DFT results

Calculations on electrons in CdZnS2 in I-42d with HSE06 + spin-orbit coupling yield a thermopower at 300 K for a doping level of 1e+18 cm⁻³ of -280 μV/K, a thermopower at 300 K for a doping level of 1e+19 cm⁻³ of -111 μV/K and a thermopower at 300 K for a doping level of 1e+20 cm⁻³ of -29 μV/K.